Simulation summary

Within DFT-r2SCAN, InSb2Te4 (space group R-3m) is found to have a ħω_p (r²SCAN) of 2.54 eV, a r2SCAN resistivity of a square wire of width 8 nm at 300 K of 251.1 μΩ·cm, an electrical resistivity due to phonon scattering at 77 K, calculated with Ziman's formula and the r2SCAN functional of 60.75 μΩ·cm, a Drude momentum relaxation time at T = 300 K calculated with r²SCAN of 2.9 fs, a temperature coefficient of the phonon-limited resistivity at 300 K in r2SCAN of 0.338 % per K and a maximum-to-minimum directional resistivity ratio from the r²SCAN functional of 1.77.